Simulation summary

Within PBEsol, AsB6N5 (Cm) is found to have a cell volume (24 atoms) of 169.2 Å³ and a volume per atom of 7.049 Å³.
Within SevenNet-l3i5 (machine-learned potential), CdO2Sr (R-3m) is found to have a cell volume (hexagonal axes) of 186.0 Å³ and a number of formula units Z of 3.
Within r²SCAN+rVV10, Cr2Se6TiTl2 (C2/m) is found to have a cell volume (22 atoms) of 538.6 Å³.
Within PBEsol, AlGaLa2O6 (P4/mmm) is found to have a cell volume of 111.4 Å³ and a number of atoms in the cell of 10.